Pt₅CdAs (#123) | HSE12 | cell volume V (7 atoms): 113.2 Å³ | volume per atom: 16.17 Å³
Bi₂InCdNa (#10) | r2SCAN+rVV10 | cell volume V: 322.4 Å³ | number of atoms in the cell: 10